crystal; symmetry; system; functional; remark; result
Ag2CaO4; No. 88; F replacing O; HSE06; further charges may be stable; "trap level Et − Ev (0/+1) 1.72 eV; donor ionization energy (0/+1) 0.76 eV; acceptor ionization energy (-1/0) 2.17 eV; trap depth Ec − Et (-1/0) 0.31 eV"
CuLa3GeS7; No. 173; Mg replacing Cu; r²SCAN with HSE06 band edges; -; "trap level Et − Ev (-1/+1) 2.42 eV; trap depth Ec − Et (-1/+1) 0.28 eV"
m-HfO2; -; In replacing Hf; r²SCAN with HSE06 band edges; further charges may be stable; "acceptor ionization energy (-1/0) 0.86 eV; trap depth Ec − Et (-1/0) 4.83 eV"
Mg3Te2Se; Cc; interstitial H; DD-RSH-CAM; -; "trap level Et − Ev (-1/+1) 1.87 eV; trap depth Ec − Et (-1/+1) 2.06 eV"